DFT results

At the r2SCAN linear response level, Ni6FeMn3 (Cm) (transition: Curie) shows a TC^MFA (linear response) of 1120 K, a Curie-Weiss temperature from linear response of 1081 K, a magnon bandwidth from linear-response theory of 198 meV and a magnon stiffness (linear response) of 349 meV Å².